First-principles data

At the GGA-PBEsol level, Hf2Ni8ZnP (Pmmm) shows a B_0 of 203 GPa.
According to r2SCAN+rVV10, tungsten(110) bonded to Al-terminated Ta2AlC(0001) has an interface separation energy of 4.40 J/m², a work of adhesion W_ad (at most 2γ_metal) of 4.40 J/m², a wetting angle θ of 82.9 deg and a separation between the metal and substrate slabs of 2.24 Å.
According to r²SCAN, Sr2CuAg3 (Fmmm) has a Sr 4d contribution to N(E_F) in states per eV per Sr atom of 0.42, a Cu 3d contribution to N(E_F) in states per eV per Cu atom of 0.051 and an Ag 4d contribution to N(E_F) in states per eV per Ag atom of 0.026.
According to GGA-PBEsol, KPtF6 (potassium hexafluoroplatinate(V)) (R-3) has a wavenumber of the lowest-lying optical phonon at the Brillouin zone centre (negative if imaginary) of 52.85 cm⁻¹.